[r2SCAN with the gap of HSE06, with independent particles] Cd3Ga2Si2As2P2S4 (P2): Im(ñ) of the film at 633 nm = 0.00, film n at 633 nm = 2.89